Q: What does r²SCAN give for Sr$_{2}$CaWO$_{6}$ [Fm$\bar{3}$m]?
A: The hull distance is 68 meV atom⁻¹, the energy of cohesion is 6.06 eV/atom, the volumetric mass density is 5.83 g cm⁻³ and the formation energy E$_{f}$ calculated with spin–orbit coupling (SOC) is -2.986 eV/atom.

Task: estimate the r²SCAN result for FeSeS [Pmn21].
Answer: hull distance 32 meV atom⁻¹, energy of cohesion 3.77 eV/atom and volumetric mass density 6.18 g cm⁻³

Q: What does r2SCAN+U give for Mg$_{4}$Co$_{5}$Te$_{3}$O$_{18}$ [C2/c]?
A: The hull distance is 16 meV atom⁻¹, the volumetric mass density is 5.20 g cm⁻³ and the formation energy E$_{f}$ calculated with spin–orbit coupling (SOC) is -1.777 eV/atom.

Task: estimate the r2SCAN+U result for CuZn$_{2}$TeO$_{6}$ [P2$_{1}$/c].
Answer: hull distance 33 meV atom⁻¹, volumetric mass density 6.49 g cm⁻³ and formation energy E$_{f}$ calculated with spin–orbit coupling (SOC) -1.325 eV/atom

Task: estimate the r2SCAN+rVV10 result for C$_{18}$H$_{14}$BrN$_{3}$O$_{2}$S [P$\bar{1}$].
Answer: hull distance 289 meV atom⁻¹, energy of cohesion 5.08 eV/atom and volumetric mass density 1.66 g cm⁻³

Task: estimate the r2SCAN+rVV10 result for C13H12ClNO2 [P-1].
Answer: hull distance 226 meV atom⁻¹, energy of cohesion 5.01 eV/atom and volumetric mass density 1.51 g cm⁻³

Q: What does r²SCAN give for La$_{2}$ZnO$_{4}$ [C2/m]?
A: The hull distance is 47 meV atom⁻¹, the energy of cohesion is 6.01 eV/atom and the volumetric mass density is 5.73 g cm⁻³.

Q: What does r2SCAN+rVV10 give for ordered Ba$_{0.5}$Ca$_{0.5}$S [R$\bar{3}$m]?
A: The hull distance is 50 meV atom⁻¹, the energy of cohesion is 5.07 eV/atom and the volumetric mass density is 3.65 g cm⁻³.

Task: estimate the r2SCAN+rVV10 result for RbLiTeI$_{6}$ [P312].
Answer: hull distance 67 meV atom⁻¹, energy of cohesion 2.25 eV/atom, volumetric mass density 4.17 g cm⁻³ and formation energy E$_{f}$ calculated with spin–orbit coupling (SOC) -0.716 eV/atom

Task: estimate the r²SCAN result for Nb2Ru2BiAs [Pm].
Answer: hull distance 60 meV atom⁻¹, energy of cohesion 5.45 eV/atom, volumetric mass density 9.78 g cm⁻³ and formation energy E$_{f}$ calculated with spin–orbit coupling (SOC) -0.321 eV/atom

Task: estimate the r2SCAN+rVV10 result for USnSe$_{3}$ [P2$_{1}$/m].
Answer: hull distance 38 meV atom⁻¹, energy of cohesion 4.58 eV/atom and volumetric mass density 7.36 g cm⁻³

Q: What does r²SCAN give for LiUN2 [I41/amd]?
A: The hull distance is 0.0 meV atom⁻¹, the energy of cohesion is 5.58 eV/atom, the volumetric mass density is 8.49 g cm⁻³ and the formation energy E$_{f}$ calculated with spin–orbit coupling (SOC) is -1.462 eV/atom.

Task: estimate the r²SCAN result for CaIn$_{2}$F$_{6}$ [C2/c].
Answer: hull distance 30 meV atom⁻¹, energy of cohesion 4.40 eV/atom and volumetric mass density 4.97 g cm⁻³

Q: What does r²SCAN give for NiAsF [P2$_{1}$]?
A: The hull distance is 349 meV atom⁻¹, the energy of cohesion is 3.72 eV/atom and the volumetric mass density is 5.88 g cm⁻³.

Task: estimate the r²SCAN result for Ba$_{3}$Ca$_{2}$Si$_{2}$N$_{6}$ [C2/c].
Answer: hull distance 0.0 meV atom⁻¹, energy of cohesion 4.95 eV/atom and volumetric mass density 4.69 g cm⁻³

Task: estimate the r²SCAN result for Ba2ZrTaS6 [R-3m].
Answer: hull distance 41 meV atom⁻¹, energy of cohesion 5.46 eV/atom, volumetric mass density 5.00 g cm⁻³ and formation energy E$_{f}$ calculated with spin–orbit coupling (SOC) -1.913 eV/atom

Q: What does r2SCAN+U give for MnGe$_{2}$O$_{6}$ [P4$_{2}$/mnm]?
A: The hull distance is 0.0 meV atom⁻¹ and the volumetric mass density is 5.87 g cm⁻³.

Q: What does r2SCAN+rVV10 give for CsNaPdBi$_{2}$ [Cmcm]?
A: The hull distance is 15 meV atom⁻¹, the energy of cohesion is 2.73 eV/atom, the volumetric mass density is 6.85 g cm⁻³ and the formation energy E$_{f}$ calculated with spin–orbit coupling (SOC) is -0.435 eV/atom.

Task: estimate the r2SCAN+U+rVV10 result for FePdBr4 [I-4].
Answer: hull distance 92 meV atom⁻¹ and volumetric mass density 4.75 g cm⁻³

Q: What does r2SCAN+rVV10 give for C2H3ClOS [Pnma]?
A: The hull distance is 214 meV atom⁻¹, the energy of cohesion is 4.10 eV/atom and the volumetric mass density is 1.71 g cm⁻³.

Q: What does r2SCAN+U give for BaV$_{2}$F$_{7}$ [P2$_{1}$/c]?
A: The hull distance is 0.0 meV atom⁻¹ and the volumetric mass density is 4.53 g cm⁻³.

Task: estimate the r2SCAN+rVV10 result for Tl$_{2}$BaThI$_{8}$ [P2/m].
Answer: hull distance 94 meV atom⁻¹, energy of cohesion 3.35 eV/atom, volumetric mass density 5.06 g cm⁻³ and formation energy E$_{f}$ calculated with spin–orbit coupling (SOC) -1.234 eV/atom

Q: What does r²SCAN give for K$_{4}$P$_{4}$O$_{8}$N$_{4}$H$_{4}$·4H$_{2}$O [P2$_{1}$/c]?
A: The hull distance is 65 meV atom⁻¹, the energy of cohesion is 4.20 eV/atom and the volumetric mass density is 2.13 g cm⁻³.

Task: estimate the r2SCAN+rVV10 result for BaFe$_{2}$Se$_{3}$ [Pmc2$_{1}$].
Answer: hull distance 0.0 meV atom⁻¹, energy of cohesion 4.45 eV/atom and volumetric mass density 5.44 g cm⁻³